Simulation summary

CaWN$_3$ [#1]
functional: DFT-r2SCAN
density ρ: 6.54 g/cc
energy relative to competing phases: 88 meV/atom
E$_{coh}$: 5.70 eV/atom

Cs$_3$BaSbTe [#187]
functional: r2SCAN+rVV10
density ρ: 4.94 g/cc
energy relative to competing phases: 40 meV/atom
E$_{coh}$: 2.74 eV/atom

ZnSeO$_3$ [#148]
functional: r2SCAN+rVV10
density ρ: 4.91 g/cc
E$_{coh}$: 3.77 eV/atom
experiment: ZnSeO3 (orthorhombic): density 4.75 g/cm³ (calculated from X-ray cell)

LiTl2Br6 [P-1]
functional: DFT-r2SCAN
density ρ: 5.25 g/cc
energy relative to competing phases: 54 meV/atom
E$_{coh}$: 2.37 eV/atom

Fr2GeF6 [Fm-3m]
functional: r2SCAN+rVV10
density ρ: 5.66 g/cc

TiRuO$_4$ [#65]
functional: DFT-r2SCAN
density ρ: 5.59 g/cc
energy relative to competing phases: 62 meV/atom
E$_{coh}$: 5.92 eV/atom
DOS at E$_F$: 0.10 per eV per atom

Zn$_3$In$_2$O$_6$ [#160]
functional: DFT-r2SCAN
density ρ: 6.19 g/cc
energy relative to competing phases: 84 meV/atom
E$_{coh}$: 4.04 eV/atom

Li$_2$MnCl$_5$ [#12]
functional: r2SCAN+U+rVV10
density ρ: 2.51 g/cc
energy relative to competing phases: 30 meV/atom

CaZn2As2 [P-3m1]
functional: DFT-r2SCAN
density ρ: 5.12 g/cc
energy relative to competing phases: -95 meV/atom
E$_{coh}$: 2.96 eV/atom
experiment: density 5.06 g/cm³ (CaAl2Si2 type, X-ray density, X-ray diffraction)

CoS$_2$ [#58]
functional: DFT-r2SCAN
density ρ: 4.73 g/cc
energy relative to competing phases: -25 meV/atom
E$_{coh}$: 4.00 eV/atom
DOS at E$_F$: 0.33 per eV per atom
experiment: CoS2 (cattierite, Pa-3): density 4.8213 g/cm³ (X-ray density)

rock-salt PuS
functional: DFT-PBE
density ρ: 10.30 g/cc
E$_{coh}$: 5.01 eV/atom
DOS at E$_F$: 1.63 per eV per atom
experiment: density 10.6 g/cm³ (100% theoretical density)

Cs$_2$PdSb$_2$ [#87]
functional: DFT-r2SCAN
density ρ: 4.44 g/cc
energy relative to competing phases: 112 meV/atom
E$_{coh}$: 2.63 eV/atom

RbMn$_2$PTe [#107]
functional: DFT-r2SCAN
density ρ: 4.39 g/cc
energy relative to competing phases: 35 meV/atom
E$_{coh}$: 3.36 eV/atom

LaBeZrN$_3$ [#63]
functional: DFT-PBE
density ρ: 6.14 g/cc
E$_{coh}$: 6.37 eV/atom

LaFeO$_3$ [#204]
functional: r2SCAN+U
density ρ: 6.63 g/cc
energy relative to competing phases: 35 meV/atom
experiment: LaFeO3 (orthorhombic perovskite, Pbnm setting, Pnma): density 6.656 g/cm³ (X-ray density)

CsLaFeO3 [P63/mmc]
functional: r2SCAN+U
density ρ: 5.24 g/cc
energy relative to competing phases: 58 meV/atom

Ni$_3$GaAl$_3$Si$_2$ [#119]
functional: DFT-PBE
density ρ: 4.88 g/cc
energy relative to competing phases: -7 meV/atom
E$_{coh}$: 4.50 eV/atom
DOS at E$_F$: 0.38 per eV per atom

Sr$_3$HfBi$_5$ [#193]
functional: r2SCAN+rVV10
density ρ: 8.68 g/cc
energy relative to competing phases: 44 meV/atom
E$_{coh}$: 3.53 eV/atom
DOS at E$_F$: 0.53 per eV per atom

Be$_2$UN$_2$ [#164]
functional: DFT-r2SCAN
density ρ: 10.09 g/cc
energy relative to competing phases: 105 meV/atom
E$_{coh}$: 5.65 eV/atom
DOS at E$_F$: 0.14 per eV per atom

YTe [P63/mmc]
functional: DFT-PBE
density ρ: 6.06 g/cc
energy relative to competing phases: 16 meV/atom
E$_{coh}$: 4.64 eV/atom
DOS at E$_F$: 0.76 per eV per atom

Cs$_5$Co$_2$O$_7$ [#4]
functional: r2SCAN+U
density ρ: 4.33 g/cc
energy relative to competing phases: 64 meV/atom

NaCaP [#129]
functional: DFT-PBEsol
density ρ: 2.32 g/cc

Ag$_2$InS$_2$I [#36]
functional: r2SCAN+rVV10
density ρ: 5.53 g/cc
E$_{coh}$: 3.21 eV/atom

LiYRh$_4$H [#216]
functional: DFT-PBEsol
density ρ: 8.10 g/cc
DOS at E$_F$: 0.76 per eV per atom